Computed values

Zn₂MgNaF₈ (space group No. 12); r2SCAN meta-GGA; E_form -2.73 eV atom⁻¹
BiMnSe2Br (space group C2/m); r2SCAN+rVV10; E_form -0.78 eV atom⁻¹
GeC (space group No. 12); r2SCAN+rVV10; E_form 0.08 eV atom⁻¹
BiAgBaSe₃ (space group No. 11); DFT-LDA (remark: doubtful: it includes the strain energy of another functional's geometry); E_form -0.90 eV atom⁻¹
C₁₂H₃₀IKN₆O₆ (space group No. 148); r2SCAN+rVV10; E_form -0.42 eV atom⁻¹
CoFeLa₄Ba₂ (space group No. 160), periodic 2/2 multilayer; r2SCAN+rVV10; E_form 0.22 eV atom⁻¹
RbBeSb (space group P63/mmc); PET-OMAD-S (machine-learned potential); E_form -0.21 eV atom⁻¹
Hf4GaSiC2 (space group P-6m2); r2SCAN meta-GGA; E_form -0.84 eV atom⁻¹
Ce₂S₂Cl₅ (space group No. 65); GAM (remark: doubtful: it includes the strain energy of another functional's geometry); E_form -1.37 eV atom⁻¹
Fr3TlAs2 (space group Ibam); r2SCAN+rVV10; E_form -0.43 eV atom⁻¹
Ga₆InSb₇ (space group No. 146); TM (remark: doubtful: it includes the strain energy of another functional's geometry); E_form -0.07 eV atom⁻¹
ZnCeCsTe₃ (space group No. 63); r2SCAN+rVV10; E_form -1.31 eV atom⁻¹
CeAcPa2O8 (space group I-4m2); r2SCAN meta-GGA; E_form -3.91 eV atom⁻¹
ZnMg₂PbSe₄ (space group No. 6); r2SCAN meta-GGA; E_form -1.02 eV atom⁻¹
FeSi2 (space group Cmce); r2SCAN meta-GGA; E_form -0.28 eV atom⁻¹ [experiment: formation enthalpy -18.6 kcal/mol (298 K)]
Fe3C-type Pd₃Si; r2SCAN+D3; E_form -0.63 eV atom⁻¹ [experiment: formation enthalpy -253 kJ/mol (298 K)]
Cu₇Rh₃ (space group No. 12); r2SCAN+SOC (remark: doubtful: it includes the strain energy of another functional's geometry); E_form 0.05 eV atom⁻¹
W₂Cr₅V (space group No. 5); r2SCAN meta-GGA (remark: doubtful: the reference from which the result counts may be unsound); E_form 0.19 eV atom⁻¹
cubic Laves phase Zn₂Hf; r2SCAN meta-GGA; E_form -0.29 eV atom⁻¹
Ti₃CaN₄ (space group No. 139); r2SCAN meta-GGA; E_form -1.61 eV atom⁻¹
Nb₃TiGa₃Sr₅O₁₈ (space group No. 143); r2SCAN meta-GGA; E_form -2.92 eV atom⁻¹
Bi₈Se₃ (space group No. 166); rev-vdW-DF2; E_form -0.17 eV atom⁻¹
Tl2DyScS4 (space group P2/m); r2SCAN meta-GGA; E_form -1.65 eV atom⁻¹
AgMnHf (space group No. 107); RPA@PBEsol (remark: doubtful: it includes the strain energy of another functional's geometry); E_form 0.06 eV atom⁻¹